Simulation summary

With r2SCAN+U, we obtain for NiPdO3 (R-3) a volume of the unit cell (hexagonal axes) of 309.3 Å³ and a number of atoms in the cell of 30.
Calculations on BaZn₂O₃ (barium zinc oxide) (No. 71) with WC yield a volume of the unit cell of 157.2 Å³ and a number of atoms in the cell of 12.
With HISS, we obtain for Cu2HgSiSe2S2 (Fmm2) a volume of the unit cell (32 atoms) of 667.9 Å³.
With r2SCAN+rVV10, we obtain for PbAl₂S₄ (lead aluminum sulfide) (No. 66) a volume of the unit cell (Z = 4) of 642.6 Å³.
Calculations on Zr₅Al₃ intermetallic (No. 140) with MACE-MPA-0 (machine-learned potential) yield a volume of the unit cell (32 atoms) of 659.0 Å³.
With r2SCAN+D4, we obtain for H₄POCl (No. 1) a volume of the unit cell (7 atoms) of 93.73 Å³ and a volume per atom of 13.39 Å³.
Calculations on Hf₂Si₂SbTe (No. 129) with r2SCAN+rVV10 yield a volume of the unit cell (Z = 2) of 250.0 Å³.
With vdW-DF-cx, we obtain for monazite LaPO₄ a volume of the unit cell (Z = 4) of 304.6 Å³.
With PET-OMat-S (machine-learned potential), we obtain for ordered Sn₀.₃₇₅Ge₀.₆₂₅ (No. 38) a volume of the unit cell of 457.4 Å³ and a number of atoms in the cell of 16.
With PET-OMAD-S (machine-learned potential), we obtain for Al2CO (I-42d) a volume of the unit cell (16 atoms) of 179.2 Å³ and a volume per atom of 11.20 Å³.
With SevenNet-l3i5 (machine-learned potential), we obtain for Cu4TeSe5 (I4/m) a volume of the unit cell of 374.0 Å³, a number of formula units Z of 2 and a volume per atom of 18.70 Å³.
Calculations on KNa₂TaNb₂O₉ (No. 6) with r²SCAN yield a volume of the unit cell of 188.4 Å³ and a number of formula units Z of 1.
With r²SCAN, we obtain for Cd₂₄Zn₇TiO₃₂ (cadmium zinc titanium oxide) (No. 8) a volume of the unit cell of 1935 Å³, a number of atoms in the cell of 128 and a volume per atom of 15.12 Å³.
Calculations on HfZrTi₂S₈ (hafnium zirconium titanium sulfide) (No. 12) with rVV10 yield a volume of the unit cell of 510.7 Å³ and a number of atoms in the cell of 24.
Calculations on ordered PdGe₀.₅Si₀.₅ (No. 31) with MACE-MPA-0 (machine-learned potential) yield a volume of the unit cell (8 atoms) of 124.2 Å³ and a volume per atom of 15.52 Å³.
With r2SCAN+rVV10, we obtain for ZnSn₂Sb₂ (zinc tin antimonide) (No. 5) a volume of the unit cell (160 atoms) of 5090 Å³ and a volume per atom of 31.81 Å³.